First-principles data

At the HSE06 level, Gd2C (R-3m) shows a calculated bandgap energy of 0.00 eV.

At the r²SCAN level, tetragonal Ni9InGa2 (P4/mmm) shows an electronic density of states at the Fermi level N(EF) of 0.57 per eV per atom.

At the r²SCAN level, B2 NiGa shows a Ni-projected ⟨ωph⟩ of 144 cm⁻¹ and a Ga-projected ⟨ωph⟩ of 172 cm⁻¹.

At the r²SCAN+rVV10 level, monoclinic C8H8F6N2O4S2 (Cc) shows a m*_DOS (electrons) of 9.4 m_e, a CB effective density of states at 300 K of 7.2e+20 per cm³, an energy of the next conduction band above the lowest one of 0.19 eV, a hole mass of 25 m_e, a hole density-of-states effective mass of 15 m_e and a hole effective density of states (Nv) at 300 K of 1.5e+21 per cm³.